Li₇Ca₄Bi₅ (I-4)
functional: DFT (r2SCAN)
unit cell volume: 914.9 Å³
number of atoms in the cell: 32

In₄SnGeS₂ (I-4)
functional: TPSS
unit cell volume: 483.5 Å³
number of formula units Z: 2

SbF₅ (P6₃/mmc)
functional: r2SCAN+D3(BJ)
remark: doubtful
unit cell volume: 188.2 Å³
number of atoms in the cell: 12
volume per atom: 15.68 Å³

LaNi₂Si₂ (I4/mmm)
functional: DFT-PBEsol
unit cell volume (10 atoms): 158.8 Å³

Nb6NiIn (Pm-3)
functional: DFT (r2SCAN)
unit cell volume: 140.0 Å³
number of atoms in the cell: 8
volume per atom: 17.50 Å³

Mn₃Co (Immm)
functional: DFT (r2SCAN)
unit cell volume (8 atoms): 103.4 Å³

Li₇Mg₅Ni₄Ag₂ (Cm)
functional: MACE-MPA-0 (machine-learned potential)
unit cell volume: 556.5 Å³
number of formula units Z: 2

Y₂CuInO₅ (P3m1)
functional: rev-vdW-DF2
unit cell volume (9 atoms): 125.2 Å³
volume per atom: 13.92 Å³